Compound & Case & Functional & Formation energy (E$_{F}$ = E$_{g}$/2) [eV] \\
\hline
skutterudite cobalt triarsenide & tin at the arsenic position (Sn$_{As}$), in the growth that favours it most & r2SCAN with HSE06 band edges & 0.04 \\